Simulation summary

Q: What does r2SCAN give for a (105)-oriented Ni5 Sc4 Ti1 surface in P4/mmm, tetragonal (no spin)?
A: The vacuum work function is 3.6 eV.